Computed values

Within phonons alone in r2SCAN, at 300 K, Y6ZrN7 in R-3 is found to have a r2SCAN electron mean free path at 300 K of 14.7 nm.
Within r2SCAN+rVV10, ThGaKCl6 in P-31c, No. 163 is found to have a density-of-states mass of conduction electrons of 5.5 m_e, an effective density of states at the conduction band edge at 300 K of 3.2e+20 cm⁻³, a CB1–CB2 separation of 0.00 eV, a hole effective mass m_p* of 1.1 m_e, a hole DOS effective mass of 1.0 m_e and an effective density of states in the valence band at 300 K of 2.7e+19 cm⁻³.
Within DFT (r2SCAN), amorphous ZnO-In2O3-ZrO2-Ga2O3 (31.4 mol% ZrO2, 18.9 mol% In2O3 and 6.9 mol% Ga2O3, balance ZnO) (remark: a learned potential made the glass) is found to have a zero-frequency dielectric constant of 17.138.
copper(II) hexafluorotitanate in I4/mmm, No. 139 was studied in r2SCAN shifted to the HSE06 gap, where its n_o(589 nm) equals 1.51 and its refractive index n_c at 589 nm equals 1.52.